Crystal & Space group & Method & Result \\
\hline
monoclinic C₁₄H₁₂CuN₄O₄ & C2/c & r2SCAN+rVV10 & mean Bader atomic volume of copper 11.6 Å³; mean Bader atomic volume of carbon 9.6 Å³; mean Bader atomic volume of oxygen 16.2 Å³; mean Bader atomic volume of nitrogen 14.0 Å³; mean Bader atomic volume of hydrogen 5.5 Å³ \\
rhombohedral Cl₆CsOs & R-3m & r2SCAN+rVV10 & mean Bader atomic volume of cesium 35.0 Å³; mean Bader atomic volume of osmium 12.9 Å³; mean Bader atomic volume of chlorine 29.8 Å³ \\
C12H12CuN2O6S & C2/c & r2SCAN+rVV10 & mean Bader atomic volume of nitrogen 13.2 Å³; mean Bader atomic volume of hydrogen 4.6 Å³; mean Bader atomic volume of copper 9.9 Å³; mean Bader atomic volume of carbon 10.1 Å³; mean Bader atomic volume of oxygen 16.5 Å³; mean Bader atomic volume of sulfur 3.7 Å³ \\
monoclinic Cu₂F₉PbTl₃ & C2 & r2SCAN+U & mean Bader atomic volume of thallium 27.6 Å³; mean Bader atomic volume of lead 21.0 Å³; mean Bader atomic volume of copper 9.1 Å³; mean Bader atomic volume of fluorine 13.9 Å³ \\